First-principles data

crystal & symmetry & case & functional & result & measured \\
\hline
C & Fd-3m & -0.8% biaxial strain in the (001) plane & PBEsol & density 3.596 g/cm³; mean distance to the nearest neighbour 1.533 Å; shortest distance from C to its first shell of neighbours 1.533 Å; longest distance from C to its first shell of neighbours 1.533 Å; strain normal to the (001) plane 0.213 % & unstrained C (diamond, Fd-3m): density = 3.515 g/cm³ (293 K) \\
YBr3 & R-3 & - & r²SCAN+rVV10 & density 3.99 g/cm³; energy above competing phases -245 meV/atom; cohesive energy 4.33 eV/atom & density = 3.95 g/cm³ (FeCl3 type), cohesive energy = 4.12 eV per atom (heats of formation) \\
GaBAsSb & R3m, #160 & - & PBEsol & bulk modulus 83 GPa & - \\
Ra2NiPdH6 (radium nickel palladium hydride) & I4/mmm, #139 & - & r2SCAN & volume 14.0 Å³/atom & - \\